Simulation summary

| formula | space group | case | theory | remark | result |
|---|---|---|---|---|---|
| K2B6H6 | Fm-3m, cubic | CB electrons | HSE06+SOC | - | thermoelectric power (TEP) at 900 K with doping of 1e+18 per cubic centimetre -804 μV K⁻¹; thermoelectric power (TEP) at 900 K with doping of 1e+19 per cubic centimetre -606 μV K⁻¹; thermoelectric power (TEP) at 900 K with doping of 1e+20 per cubic centimetre -410 μV K⁻¹; thermoelectric power (TEP) at 900 K with doping of 1e+21 per cubic centimetre -227 μV K⁻¹ |
| BaAl(BO3)F2 | P63/m, hexagonal | hole transport | r2SCAN+SOC | The holes are so heavy that they may hop rather than move in bands, which the calculation assumes | thermoelectric power (TEP) at 900 K with doping of 1e+18 per cubic centimetre 874 μV K⁻¹; thermoelectric power (TEP) at 900 K with doping of 1e+19 per cubic centimetre 676 μV K⁻¹; thermoelectric power (TEP) at 900 K with doping of 1e+20 per cubic centimetre 477 μV K⁻¹; thermoelectric power (TEP) at 900 K with doping of 1e+21 per cubic centimetre 278 μV K⁻¹ |
| Bi2Sb2Te3Se3 | R3m, rhombohedral | CB electrons | r2SCAN+SOC | The undoped crystal's own electrons and holes change the coefficient by 10 μV/K or more up to 10¹⁹ per cm³ at 300 K, up to 10¹⁹ at 600 K and up to 10²⁰ at 900 K, and the second set's often at heavier doping and lower temperature too. Those values, of which some even have their sign reversed, hang on the gap, and on giving electrons and holes the same relaxation time. r2SCAN usually makes a gap too narrow. HSE06 gives these bands a gap of 0.06 eV | thermoelectric power (TEP) at 900 K with doping of 1e+20 per cubic centimetre -105 μV K⁻¹ |
| Na5MoO4N | Cmcm, orthorhombic | hole transport | r2SCAN+SOC | The holes are so heavy that they may hop rather than move in bands, which the calculation assumes | thermoelectric power (TEP) at 900 K with doping of 1e+18 per cubic centimetre 920 μV K⁻¹; thermoelectric power (TEP) at 900 K with doping of 1e+19 per cubic centimetre 722 μV K⁻¹; thermoelectric power (TEP) at 900 K with doping of 1e+20 per cubic centimetre 524 μV K⁻¹; thermoelectric power (TEP) at 900 K with doping of 1e+21 per cubic centimetre 328 μV K⁻¹ |
| MgZn2TeO6 | C2/c, monoclinic | hole transport | HSE06+SOC | - | thermoelectric power (TEP) at 900 K with doping of 1e+18 per cubic centimetre 858 μV K⁻¹; thermoelectric power (TEP) at 900 K with doping of 1e+19 per cubic centimetre 660 μV K⁻¹; thermoelectric power (TEP) at 900 K with doping of 1e+20 per cubic centimetre 461 μV K⁻¹; thermoelectric power (TEP) at 900 K with doping of 1e+21 per cubic centimetre 263 μV K⁻¹ |
| RbSr2Nb3O10 | P4/mmm, tetragonal | CB electrons | HSE06+SOC | - | thermoelectric power (TEP) at 900 K with doping of 1e+18 per cubic centimetre -526 μV K⁻¹; thermoelectric power (TEP) at 900 K with doping of 1e+19 per cubic centimetre -328 μV K⁻¹; thermoelectric power (TEP) at 900 K with doping of 1e+20 per cubic centimetre -134 μV K⁻¹ |
| C6H5O3PSn | Cc, monoclinic | CB electrons | r2SCAN+SOC | - | thermoelectric power (TEP) at 900 K with doping of 1e+18 per cubic centimetre -771 μV K⁻¹; thermoelectric power (TEP) at 900 K with doping of 1e+19 per cubic centimetre -572 μV K⁻¹; thermoelectric power (TEP) at 900 K with doping of 1e+20 per cubic centimetre -374 μV K⁻¹; thermoelectric power (TEP) at 900 K with doping of 1e+21 per cubic centimetre -172 μV K⁻¹ |
| SnNb3S6 | P63/mcm, hexagonal | hole transport | r2SCAN+SOC | The undoped crystal's own electrons and holes change the coefficient by 10 μV/K or more up to 10²¹ per cm³ at 300 K, up to 10²¹ at 600 K and up to 10²¹ at 900 K, and the second set's often at heavier doping and lower temperature too. Those values hang on the overlap, and on giving electrons and holes the same relaxation time. r2SCAN can close a real gap. HSE06 gives these bands no gap | thermoelectric power (TEP) at 900 K with doping of 1e+18 per cubic centimetre 40 μV K⁻¹; thermoelectric power (TEP) at 900 K with doping of 1e+19 per cubic centimetre 40 μV K⁻¹; thermoelectric power (TEP) at 900 K with doping of 1e+20 per cubic centimetre 39 μV K⁻¹; thermoelectric power (TEP) at 900 K with doping of 1e+21 per cubic centimetre 33 μV K⁻¹ |
| Sc2(SeO3)2(SeO4) | P21/c, monoclinic | CB electrons | HSE06 | - | thermoelectric power (TEP) at 900 K with doping of 1e+18 per cubic centimetre -781 μV K⁻¹; thermoelectric power (TEP) at 900 K with doping of 1e+19 per cubic centimetre -582 μV K⁻¹; thermoelectric power (TEP) at 900 K with doping of 1e+20 per cubic centimetre -384 μV K⁻¹; thermoelectric power (TEP) at 900 K with doping of 1e+21 per cubic centimetre -183 μV K⁻¹ |
| CdZn2Te3 | Cc, monoclinic | CB electrons | HSE06+SOC | - | thermoelectric power (TEP) at 900 K with doping of 1e+18 per cubic centimetre -365 μV K⁻¹; thermoelectric power (TEP) at 900 K with doping of 1e+19 per cubic centimetre -183 μV K⁻¹; thermoelectric power (TEP) at 900 K with doping of 1e+20 per cubic centimetre -96 μV K⁻¹ |
| Na2ZnV2O7 | P-421m, tetragonal | hole transport | r2SCAN+SOC | - | thermoelectric power (TEP) at 900 K with doping of 1e+18 per cubic centimetre 803 μV K⁻¹; thermoelectric power (TEP) at 900 K with doping of 1e+19 per cubic centimetre 605 μV K⁻¹; thermoelectric power (TEP) at 900 K with doping of 1e+20 per cubic centimetre 406 μV K⁻¹; thermoelectric power (TEP) at 900 K with doping of 1e+21 per cubic centimetre 209 μV K⁻¹ |
| Cu3PSe3S | Cm, monoclinic | hole transport | HSE06+SOC | - | thermoelectric power (TEP) at 900 K with doping of 1e+18 per cubic centimetre 684 μV K⁻¹; thermoelectric power (TEP) at 900 K with doping of 1e+19 per cubic centimetre 501 μV K⁻¹; thermoelectric power (TEP) at 900 K with doping of 1e+20 per cubic centimetre 313 μV K⁻¹; thermoelectric power (TEP) at 900 K with doping of 1e+21 per cubic centimetre 161 μV K⁻¹ |